With r2SCAN, we obtain for PdPbF<sub>6</sub> (R-3) a heat of formation of -1.9 eV atom⁻¹.

Calculations on Mo<sub>2</sub>VTiO<sub>6</sub> (R3) with r²SCAN+U yield a distance to the convex hull of 30 meV/atom and a ρ<sub>calc</sub> of 5.69 g/cm^3.

With r2SCAN, we obtain for Ag<sub>3</sub>HS<sub>2</sub> (R-3m) an effective hole mass parallel to the ab plane of 3.2 m0 and an effective hole mass along the crystallographic c axis of 0.29 m0.

Calculations on P3121 BeF2(10-11) on F-43m BeTe(110) with r²SCAN+rVV10 with HSE06 band edges yield a VBM of BeF<sub>2</sub> relative to BeTe of -7.28 eV and a CBM of BeF<sub>2</sub> relative to BeTe of 1.41 eV.

Calculations on W<sub>8</sub>Ta (I4/mmm) with revTPSS yield a cell volume per atom of 16 Å³/atom.

Calculations on BiMg<sub>2</sub>Na<sub>2</sub>P (P4mm) with r2SCAN yield a first-neighbor distance r(Mg–P) of 2.66 Å, a first-neighbor distance r(Mg–Bi) of 2.90 Å, a first-neighbor distance r(Na–P) of 3.03 Å and a first-neighbor distance r(Na–Bi) of 3.09 Å.

Calculations on Ga<sub>3</sub>In<sub>2</sub>P<sub>2</sub>As<sub>3</sub> (Imm2) (biaxially strained by +2% in the (001) plane) with r2SCAN yield a strain energy E<sub>s</sub> of 6.258 meV/atom and a ⟨σ<sub>∥</sub>⟩ (tension positive) of 2.047 GPa.

With PET-OMat-S (machine-learned potential), we obtain for InPdRuAl (F-43m) a lowest ω<sub>opt</sub>(Γ) (< 0 if imaginary) of 146.1 1/cm.

Calculations on C<sub>9</sub>H<sub>13</sub>NO<sub>3</sub>S<sub>2</sub> (Pmn2<sub>1</sub>) with r²SCAN+rVV10 yield an electric field gradient V<sub>zz</sub> at N of 0.96 ×10²¹ V/m², a nitrogen electric field gradient (EFG) asymmetry parameter of 0.29, a N quadrupolar coupling constant C<sub>Q</sub> (absolute value) of 0.474 MHz and a frequency of the uppermost N NQR line of 0.391 MHz.

Calculations on RuCoSe<sub>2</sub> (P-4m2) with r²SCAN+rVV10 yield an average interband contribution to Im(ε) in the 800–2500 nm range of 13.

With r2SCAN, we obtain for Hf<sub>4</sub>CN<sub>2</sub> (C2/m) an interband imaginary permittivity ε″ at 3 eV of 11 and an interband imaginary permittivity ε″ at 5 eV of 7.4.

Calculations on strontium hexafluorozirconate (Fm-3m) with mBEEF (remark: doubtful) yield a hole effective mass m<sub>h</sub>* harmonically averaged over directions of 6.395 m0.